Computed values

| Crystal | Symmetry | Functional | Remark | First plasmon energy Ep (best-conducting or mean polarisation) [eV] |
|---|---|---|---|---|
| V3Rh5 | Amm2 | r²SCAN, for the best-conducting or the mean polarisation | above a zero of ε1 at 0.55 eV that is too damped to count | 10.17 |
| Sn5SbTe4 | R-3m | r²SCAN+rVV10, for the best-conducting or the mean polarisation | above a zero of ε1 at 0.68 eV that is too damped to count | 14.80 |
| NiRu2Al3 | Cmmm | r²SCAN, for the best-conducting or the mean polarisation | above a zero of ε1 at 1.50 eV that is too damped to count | 21.26 |